Calculated properties

| compound | lab value | theory | remark | result |
|---|---|---|---|---|
| Fm-3m SrSe(100) on Fm-3m Mg2Ge(110), fit 2 | - | r²SCAN+rVV10 | - | work of separation 0.496 J/m^2; shortest interatomic distance across the interface 2.79 angstrom; interface dipole potential step ΔV -0.964 eV |
| triclinic HfZrO4(001) [baddeleyite (001)] on orthorhombic AlGaN2(100) [wurtzite (11-20)] | - | r²SCAN+rVV10 | - | work of separation 3.62 J/m^2; shortest interatomic distance across the interface 1.78 angstrom; interface dipole potential step ΔV 0.48 eV |
| Pm-3m TbMg(111) on Fm-3m HfO2(111) | - | r²SCAN+rVV10 | this method failed a lab check: work of separation | work of separation 1.25 J/m^2 |
| α-SnWO4(110) on orthorhombic Ca2Sn(101) | - | r²SCAN+rVV10 | - | work of separation 1.62 J/m^2; shortest interatomic distance across the interface 2.15 angstrom; interface dipole potential step ΔV 1.30 eV |
| Sn(100) in contact with diamond-structured C(001) | Sn on C (graphite): work of adhesion 0.07 J/m² (1273 K, liquid metal, contact angle) | r²SCAN+rVV10 | this method failed its lab check | work of separation 2.00 J/m^2; work of adhesion (limited to the metal's work of cohesion) 1.19 J/m^2; Young's contact angle 0 ° |
| L10 NbIr(101) on orthorhombic Ta3N5(110) | - | r²SCAN+rVV10 | this method failed a lab check: work of separation | work of separation 2.98 J/m^2 |
| P21 HfZrO4(001) [ferroelectric hafnia (100)] on I-42d CuBS2(101) | - | r²SCAN+rVV10 | - | work of separation 0.854 J/m^2; shortest interatomic distance across the interface 1.90 angstrom; interface dipole potential step ΔV 0.0197 eV |
| P-43m Cu3TaS4(110) on Pnma CsPbBr3(010) | - | r²SCAN+rVV10 | - | work of separation 0.606 J/m^2; shortest interatomic distance across the interface 2.34 angstrom |
| CuPd(110) in contact with TaB(111) | - | r²SCAN+rVV10 | - | work of separation 4.08 J/m^2; work of adhesion (limited to the metal's work of cohesion) 3.90 J/m^2; Young's contact angle 0 °; interface spacing 1.82 angstrom |